Calculated properties

Formula, Space group, Theory, Calculated band gap with spin-orbit coupling [eV]
Sr2MgReO6, "C2/m, no. 12", r²SCAN, 0.00